Calculated properties

compound	space group	theory	result
HfZr6Al	No. 123	r²SCAN	Hf 5d contribution to N(E_F) in states per eV per Hf atom 1.11; Zr 4d contribution to N(E_F) in states per eV per Zr atom 1.13; Al 3p contribution to N(E_F) in states per eV per Al atom 0.43
Sr2Rh3Ge5	No. 72	r²SCAN	Sr 4d contribution to N(E_F) in states per eV per Sr atom 0.30; Rh 4d contribution to N(E_F) in states per eV per Rh atom 0.55; Ge 4s contribution to N(E_F) in states per eV per Ge atom 0.037; Ge 4p contribution to N(E_F) in states per eV per Ge atom 0.32